First-principles data

Calculations on Sr$_3$GdRhO$_6$ (space group R-3c, No. 167) with r2SCAN and HSE06 yield an electronic permittivity of 4.17, an ionic permittivity of 9.50, a refractive index of 2.04, a birefringence of 0.178, a reflectance below the gap of 0.117 and an electronic polarisability of 19.4 Å³ per formula unit.
Calculations on the gallium nitride–a-P$_{0.9}$Ca$_{0.1}$O$_{2.35}$ interface with dielectric-dependent PBE0 (remark: a learned potential made the glass) yield a calculated insulator gap of 8.953 eV.
With r²SCAN, we obtain for MnCr$_2$Se$_2$S$_2$ (space group F-43m, No. 216) a formation energy of -1.0 eV per atom.
With HSE06 with spin–orbit coupling, we obtain for holes in beta-Mg2P2O7 (space group C2/m) a Seebeck coefficient at 600 K (doping 1e+18 per cm³) of 734 μV/K, a Seebeck coefficient at 600 K (doping 1e+19 per cm³) of 536 μV/K, a Seebeck coefficient at 600 K (doping 1e+20 per cm³) of 340 μV/K and a Seebeck coefficient at 600 K (doping 1e+21 per cm³) of 158 μV/K.
With MACE-MPA-0 (machine-learned potential), we obtain for a neutral missing Cu atom (site 6 of 7) in MnCu$_{14}$Zn (space group Amm2, No. 38) (48-atom supercell, referenced to the pure elements) a formation energy of 1.1 eV.
Calculations on alpha′-Ga$_2$S$_3$ (space group Cc, No. 9) (-1.5% [010] uniaxial strain) with GGA-PBEsol yield a lowest optical phonon at the zone centre (negative if imaginary) of 66.98 cm⁻¹.
Calculations on a titanium disilicide (010) [Fddd]/tetragonal AgYTe$_2$ (101) junction with r2SCAN+rVV10 yield a shortest distance across of 2.52 Å and an interface dipole of -0.147 eV.
Calculations on MgZn$_7$Ga$_{12}$ (space group R-3, No. 148) with r²SCAN yield a reflectance (450 nm) of 85 %, a reflectance (550 nm) of 84 %, a reflectance (633 nm) of 85 % and a reflectance (650 nm) of 85 %.
With r2SCAN+rVV10, we obtain for InAlSe$_2$ (space group I4/mcm, No. 140) a states at the Fermi level per eV per atom of its element (In 5s) of 0.047, a states at the Fermi level per eV per atom of its element (In 5p) of 0.063, a states at the Fermi level per eV per atom of its element (Al 3p) of 0.006 and a states at the Fermi level per eV per atom of its element (Se 4p) of 0.044.
With r2SCAN with HSE06 band edges, we obtain for a S substitutional on As in Ca$_3$Ge$_2$As$_4$ (space group P2$_1$/c, No. 14) (4e site at (0.0, 0.56, 0.75), most favorable growth conditions for the defect) (remark: further charges may be stable) a formation energy with Fermi level at valence band top (charge +1) of 0.47 eV and a formation energy with Fermi level at valence band top (charge -1) of 2.37 eV.
With r2SCAN+rVV10, we obtain for Y$_8$Si$_3$PTe$_4$ (space group R-3m, No. 166) a shear modulus of 46.4 GPa, a Young's modulus of 114 GPa, a Poisson ratio of 0.23, a density of 5.16 g/cm³, a hydrostatic bulk modulus of 69.5 GPa and a universal anisotropy index of 0.64.
Calculations on Ge$_{13}$Te$_{36}$Se$_{51}$ glass (at.%) with r2SCAN+rVV10 (remark: a learned potential made the glass) yield a density of 4.811 g/cm³, a Young's modulus of 15.687 GPa, a mean coordination of 2.320, a mean bond length of 2.519 Å and a formation energy of -0.016 eV/atom.
With r2SCAN's bands fitted to HSE06's (with spin-orbit coupling), we obtain for AuGa5Te8 (space group P-42m) (temperature: 600, bands: hse06, carriers: holes, doping: 19) a band gap of the bands used, in HSE06 with spin-orbit coupling of 0.76 eV.
Calculations on Nb7Cr (space group Cmmm) with HSE yield a lowest optical phonon at the zone centre (negative if imaginary) of 87.18 cm⁻¹.
Calculations on a film of Lu$_3$Pd on a-HfO$_2$ with r²SCAN (remark: a learned potential made the glass) yield a work function of the parted electrode of 3.143 eV and a unrelaxed work of separation of 3.927 J/m².
Calculations on a chromium (100) contact to single-layer platinum ditelluride with r2SCAN+rVV10 (remark: the sheet didn't stay whole) yield a unrelaxed work of separation of 2.640 J/m², a spacing of 2.172 Å, a work function of the contact of 4.130 eV and a change of vacuum level on adding the sheet of 0.514 eV.
With r2SCAN+D3(BJ), we obtain for BaLa$_2$SnO$_6$ (space group R3, No. 146) (remark: doubtful: it includes the strain energy of another functional's geometry) a formation energy of -3.0 eV per atom.
Calculations on K$_4$CuV$_5$O$_{15}$Cl (space group P4, No. 75) with HSE yield an electronic permittivity of 3.23, a refractive index of 1.80, a birefringence of 0.229, a reflectance below the gap of 0.081 and an electronic polarisability of 43.5 Å³ per formula unit.
Calculations on TiCrRhZn (space group F-43m) with r²SCAN yield an electrons per atom (filled shells, Zn 3d) of 9.9 and a band centre from the Fermi level (filled shells, Zn 3d) of -7.32 eV.
With r²SCAN, we obtain for Zr$_3$Nb$_3$Ru$_{10}$B$_4$ (space group Amm2, No. 38) a plasma frequency of 2.33 eV, a rms Fermi velocity of 3.68 ×10⁵ m/s, a resistivity times mean free path of 35.0 ×10⁻¹⁶ Ω m², a lowest plasma frequency of 2.04 eV, a highest plasma frequency of 2.80 eV and a resistivity times mean free path along best axis of 23.0 ×10⁻¹⁶ Ω m².
With r2SCAN with spin–orbit coupling, we obtain for electrons in the conduction band of BaAu$_2$GeSe$_2$S$_2$ (space group C2, No. 5) (remark: The undoped crystal's own electrons and holes change the coefficient by 10 μV/K or more up to 10¹⁸ per cm³ at 900 K, and the second set's often at heavier doping and lower temperature too. Those values hang on the gap, and on giving electrons and holes the same relaxation time. r2SCAN usually makes a gap too narrow. HSE06 gives these bands a gap of 1.38 eV) a Seebeck coefficient at 900 K (doping 1e+18 per cm³) of -552 μV/K, a Seebeck coefficient at 900 K (doping 1e+19 per cm³) of -397 μV/K, a Seebeck coefficient at 900 K (doping 1e+20 per cm³) of -210 μV/K and a Seebeck coefficient at 900 K (doping 1e+21 per cm³) of -82 μV/K.
With PET-OMat-S (machine-learned potential), we obtain for InGaAlP$_3$ (space group Pmm2, No. 25) a volume of 23 Å³ per atom.
Calculations on BaSr2CuF8 (space group P-1) with HSE yield a calculated band gap of 5.4 eV.
With r2SCAN with spin–orbit coupling, we obtain for hole carriers in CuCd$_2$GaSe$_4$ (space group I-42m, No. 121) (remark: The undoped crystal's own electrons and holes change the coefficient by 10 μV/K or more up to 10¹⁸ per cm³ at 600 K and up to 10¹⁹ at 900 K, and the second set's often at heavier doping and lower temperature too. Those values, of which some even have their sign reversed, hang on the gap, and on giving electrons and holes the same relaxation time. r2SCAN usually makes a gap too narrow. HSE06 gives these bands a gap of 1.29 eV) a Seebeck coefficient at 600 K (doping 1e+18 per cm³) of 576 μV/K, a Seebeck coefficient at 600 K (doping 1e+19 per cm³) of 486 μV/K, a Seebeck coefficient at 600 K (doping 1e+20 per cm³) of 296 μV/K and a Seebeck coefficient at 600 K (doping 1e+21 per cm³) of 138 μV/K.